{"compound": "C₃₄H₄₂Cl₂N₂", "space_group": "P1̄, No. 2", "method": "r2SCAN+rVV10", "calculated band gap [eV]": 3.6}
{"compound": "Ru3Ga2As5", "space_group": "I-43m", "method": "r2SCAN+rVV10", "calculated band gap [eV]": 0.1}
{"compound": "KOsO4", "space_group": "I41/a", "method": "HSE06", "calculated band gap [eV]": 1.8}
{"compound": "LiNpSe₂", "space_group": "R3̄m, No. 166", "method": "HSE06", "calculated band gap [eV]": 1.1}